First-principles data

Sc₃Hf₃Os₄Ir₂ (P3̄m1, no. 164) by DFT (PBEsol) -> square-wire resistivity ρ (w = 8 nm, T = 300 K, SOC included) 26.7 μΩ·cm